Computed values

Crystal, Space group, Functional, Result
iron rhodium fluoride FeRhF₆, No. 148, r2SCAN+U, Curie temperature 25 K; mean-field critical temperature 29 K; T_CW 29 K; magnon band width 4.4 meV; D_sw 17 meV Å²; micromagnetic exchange constant 0.35 pJ/m
NiTi3S6, P-31c, r²SCAN, Curie temperature 190 K; mean-field critical temperature 244 K; T_CW -167 K; magnon band width 263 meV
lanthanum titanium oxide La₃TiO₆, No. 36, r2SCAN+U, Curie temperature 1.9 K; mean-field critical temperature 5.6 K; T_CW 5.6 K; magnon band width 5.9 meV; D_sw 4.7 meV Å²; micromagnetic exchange constant 0.01 pJ/m
CuN₄H₁₂I₄, No. 12, r2SCAN+U+rVV10, Curie temperature 0.65 K; mean-field critical temperature 0.94 K; T_CW 0.94 K; magnon band width 0.97 meV; D_sw 3.5 meV Å²; micromagnetic exchange constant 0.00 pJ/m
Sc-Au compound Sc₅Au, No. 12, r²SCAN, Curie temperature 258 K; mean-field critical temperature 391 K; T_CW 373 K; magnon band width 527 meV
Ca-V-Rh compound CaVRh₂, No. 123, r²SCAN, Curie temperature 141 K; mean-field critical temperature 156 K; T_CW 156 K; magnon band width 147 meV
radium manganese uranium oxide Ra₂MnUO₆, No. 225, r2SCAN+U, Curie temperature 35 K; mean-field critical temperature 42 K; T_CW 42 K; magnon band width 7.8 meV